tetragonal CsAuBr3 perovskite, n-type conduction | HSE06 with spin–orbit coupling | Seebeck coefficient (1e+18 cm⁻³ doping, 900 K): -172 μV/K | Seebeck coefficient (1e+19 cm⁻³ doping, 900 K): -388 μV/K | Seebeck coefficient (1e+20 cm⁻³ doping, 900 K): -213 μV/K | Seebeck coefficient (1e+21 cm⁻³ doping, 900 K): -54 μV/K